CdZn3SnO6 (R3m) by r2SCAN -> volume of the conventional unit cell (hexagonal axes, Z = 3) 417.9 Å³
hexagonal CrFeB4 (P6/mmm) by PBEsol -> unit cell volume 87.56 Å³, number of atoms in the cell 12
3R-niobium disulfide by rVV10 -> conventional cell volume (hexagonal axes) 180.1 Å³, number of formula units Z 3
monoclinic CuAu5 (P2/m) by EAM (force field) -> conventional cell volume 96.84 Å³, number of formula units Z 1